r2SCAN predicts that RbFeNbS3 in P21/m has a b-axis electron effective mass of 0.39 m_e and an electron effective mass along [001] of 1.9 m_e. r2SCAN predicts that La1 Mg6 Si2 in P4/mmm, #123 has a reflectivity at 450 nm of 65 %, a reflectivity at 550 nm of 69 %, a reflectivity at 633 nm of 66 % and a reflectivity at 650 nm of 65 %. r2SCAN+rVV10 predicts that Ba1 La1 Li1 S3 in Pnma, #62 has a Li–S nearest-neighbor distance of 2.38 angstrom, a La–S nearest-neighbor distance of 2.94 angstrom and a Ba–S nearest-neighbor distance of 3.14 angstrom. Boltzmann equation in r2SCAN+U predicts that Cu1 Mg30 Mn1 O32 in P4/mmm, #123 (remark: without scattering by spins) has a κ<sub>lat</sub> anisotropy ratio (max/min) at 300 K from BTE calculations using r2SCAN with a Hubbard U correction of 1.12, a smallest principal value of the r2SCAN+U lattice thermal conductivity tensor at 300 K of 24.8 W m-1 K-1 and an average lattice thermal conductivity at 300 K from the Boltzmann transport equation with r2SCAN+U of 25.82 W m-1 K-1. r2SCAN with HSE06 band edges gives H at an interstitial site in alpha-dimagnesium tricarbide a zero-phonon line for hole capture in charge state 0 of 1.44 eV, a structural relaxation energy after a defect of charge 0 captures a hole of 1.14 eV, a mean phonon energy E<sub>ph</sub> for capture of a hole by the 0 charge state of 92 meV, a HR factor S, lower limit (h⁺ capture, charge state 0) of 12.4 and a classical barrier height E<sub>b</sub> for nonradiative h⁺ capture at q = 0 of 0.02 eV. r2SCAN+rVV10 gives Ba4AgAuI2 in P2/m an ε<sub>2</sub> at 3 eV excluding the intraband (Drude) term of 3.7 and an ε<sub>2</sub> at 5 eV excluding the intraband (Drude) term of 3.8. r2SCAN+rVV10 gives Co1 Fe1 S2 in Aem2, #39 (at a temperature of 600 K) a cubic-to-harmonic force ratio in percent at classical thermal displacements of 29, a four-phonon percentage of the total scattering rate of heat-carrying phonons of 24 and a tunnelling contribution as a percentage of thermal conductivity of 4. r2SCAN+rVV10 predicts that a neutral vacant N site in CH<sub>7</sub>CuN<sub>9</sub> in C2/c, #15 (at (0.11, -0.0, 0.06), Wyckoff 8f, μ_N at the N-rich limit) has a formation energy without structural relaxation of -0.44 eV. r2SCAN + SOC predicts that Cu2 Hg1 S4 Si1 in I-42m, #121 (remark: The undoped crystal's own electrons and holes change the coefficient by 10 μV/K or more up to 10¹⁸ per cm³ at 600 K and up to 10¹⁹ at 900 K, and the second set's often at heavier doping and lower temperature too. Those values, of which some even have their sign reversed, hang on the gap, and on giving electrons and holes the same relaxation time. r2SCAN usually makes a gap too narrow. HSE06 gives these bands a gap of 1.56 eV) has an undoped Seebeck coefficient α at 600 K (scattering rate ∝ DOS) of -537 uV/K and an undoped Seebeck coefficient α at 900 K (scattering rate ∝ DOS) of -340 uV/K. r2SCAN gives Au2 Ni4 Sn7 in C2/m, #12 a mean Bader charge on nickel atoms of -0.39 e, a mean Bader charge on gold atoms of -0.71 e and a mean Bader charge on tin atoms of 0.43 e. r2SCAN gives a (01-11)-oriented surface of Mg3 O11 Ta6 in P-3m1, #164 (top layer Mg, then Ta, from the bulk band edges) an E<sub>vac</sub> − E<sub>VBM</sub> of 2.20 eV. HSE06 gives As2 Cs5 Ge1 Sb1 in Pnma, #62 a calculated smallest valence-to-conduction band separation at the same k-point of 0.95 eV, a crystal density of 4.18 g/cm3 and an energy relative to the most stable decomposition products of 0 meV atom⁻¹. r2SCAN gives molybdic anhydride (MoO<sub>3</sub>) in P6<sub>3</sub>/m, #176 a B<sub>0</sub> of 41 GPa. SOGGA gives Cd2 Ge1 Si1 Sr1 in Fmm2, #42 a calculated energy band gap of 0.00 eV. r2SCAN+rVV10 predicts that RbTl2BiSe3 in P213 has a shear modulus of 9 GPa and a modulus of elasticity in tension of 23 GPa. r2SCAN gives hcp rhenium a maximum phonon frequency of 205 cm⁻¹, a centroid of the phonon DOS of 136 cm⁻¹, a T<sub>D</sub> derived from the average phonon frequency of 262 K, a largest phonon DOS gap of 0 cm⁻¹, an E<sub>ZPE</sub> of 25.4 meV atom⁻¹ and a specific heat c<sub>v</sub> at 298 K of 0.129 kJ/(kg K). In the lab, it shows a Debye temperature of 430 K (low-temperature value).